Simulation summary

| crystal | symmetry | functional | remark | result |
|---|---|---|---|---|
| B1 GaN | - | GFN1-xTB (tight binding) | - | unit cell volume 88.03 Å³; number of atoms in the cell 8 |
| monoclinic YInAl2N4 | C2/m, monoclinic | PBEsol | - | unit cell volume (16 atoms) 173.4 Å³ |
| orthorhombic CoCdB2 | Amm2, orthorhombic | PBEsol | - | unit cell volume (8 atoms) 85.59 Å³; volume per atom 10.70 Å³ |
| monoclinic C2H4N4 | Cc, monoclinic | r²SCAN+D3(BJ) | - | unit cell volume 371.6 Å³; number of atoms in the cell 40 |
| monoclinic Pt3S4Te2 | C2/m, monoclinic | rVV10 | - | unit cell volume (Z = 2) 399.5 Å³ |
| 2H-ZnS | - | r2SCAN | - | unit cell volume 78.36 Å³; number of atoms in the cell 4 |
| orthorhombic FeSb2 | Pnnm, orthorhombic | MACE-MPA-0 (machine-learned potential) | - | unit cell volume (Z = 2) 121.1 Å³; volume per atom 20.18 Å³ |
| Mg2SiGeSe6 | R3 | HSE06 | - | unit cell volume (hexagonal axes) 650.8 Å³; number of formula units Z 3 |
| cubic Co2AlGe | Fm-3m, cubic | PET-OMat-S (machine-learned potential) | - | unit cell volume (16 atoms) 190.3 Å³ |
| cubic MgZnAl4S8 | F-43m, cubic | PBE | - | unit cell volume 1053 Å³; number of atoms in the cell 56 |
| trigonal V2PdAgS4 | P312, trigonal | r2SCAN | - | unit cell volume 395.8 Å³; number of atoms in the cell 24 |
| Co2TiSn | P63/mmc | r2SCAN | - | unit cell volume (8 atoms) 115.8 Å³; volume per atom 14.47 Å³ |
| monoclinic Sr3Cu4Ag2 | C2/m, monoclinic | r2SCAN | - | unit cell volume 425.2 Å³; number of atoms in the cell 18 |
| monoclinic Bi5Se5S2 | C2/m, monoclinic | r²SCAN+rVV10 | - | unit cell volume 671.3 Å³; number of formula units Z 2 |
| rhombohedral K3Ag3As2 | R-3m, rhombohedral | r2SCAN | - | unit cell volume (hexagonal axes) 662.9 Å³; number of atoms in the cell 24 |
| hexagonal Zn3SeTe2 | P6_3mc, hexagonal | r²SCAN+D4 | - | unit cell volume (Z = 2) 316.1 Å³ |
| orthorhombic Ba2ZnO3 | Pnma, orthorhombic | r2SCAN | - | unit cell volume 411.8 Å³; number of formula units Z 4; volume per atom 17.16 Å³ |
| tetragonal MgAg2GeO4 | I-4, tetragonal | r2SCAN | - | unit cell volume 219.7 Å³; number of formula units Z 2; volume per atom 13.73 Å³ |
| tetragonal TiNb2Sn | P4_2/mmc, tetragonal | r2SCAN | - | unit cell volume 147.3 Å³; number of formula units Z 2 |
| ZrRuCo5Ge6 | Cmm2 | MACE-MPA-0 (machine-learned potential) | - | unit cell volume 357.2 Å³; number of atoms in the cell 26; volume per atom 13.74 Å³ |
| trigonal NiSeS | P3m1, trigonal | r²SCAN+rVV10 | - | unit cell volume 50.01 Å³; number of atoms in the cell 3; volume per atom 16.67 Å³ |
| trigonal BaYCu2Pb2 | P-3m1, trigonal | r2SCAN | - | unit cell volume 158.3 Å³; number of atoms in the cell 6 |
| L12 MnZn3 | Pm-3m, cubic | PBEsol | not the ground state | unit cell volume (4 atoms) 51.86 Å³; volume per atom 12.96 Å³ |
| tetragonal MgGeTeO6 | P4_2nm, tetragonal | r2SCAN | - | unit cell volume 185.0 Å³; number of atoms in the cell 18; volume per atom 10.28 Å³ |